Within r2SCANh, tetragonal LiCuSe (P4/nmm, #129) is found to have a cell volume V of 94.86 Å³, a number of atoms in the cell of 6 and a volume per atom of 15.81 Å³.